Calculated properties

Task: estimate the r2SCAN+rVV10 result for La2GeI2 (No. 166).
Answer: calculated bandgap in the monolayer limit 0.62 eV, calculated minimum vertical band gap of the free-standing layer 0.63 eV and calculated monolayer bandgap with SOC 0.55 eV

Q: What does HSE give for MoTe2 (Cmce)?
A: The calculated bandgap in the monolayer limit is 1.51 eV.

Q: What does HSE give for CeBr4 (No. 12)?
A: The calculated bandgap in the monolayer limit is 2.16 eV.

Task: estimate the HSE result for InGeTe (No. 166).
Answer: calculated bandgap in the monolayer limit 0.76 eV

Q: What does r2SCAN+rVV10 give for MnZrTe4 (P2/m)?
A: The calculated bandgap in the monolayer limit is 0.00 eV.

Q: What does r2SCAN+rVV10 give for NbP2S6 (No. 1)?
A: The calculated bandgap in the monolayer limit is 0.66 eV and the calculated minimum spin-conserving direct band gap of the monolayer is 0.74 eV.